crystal & space group & theory & conventional cell volume (Z = 2) [Å³] \\
\hline
CdPbTe2 & Cm & r²SCAN+rVV10 & 274.2 \\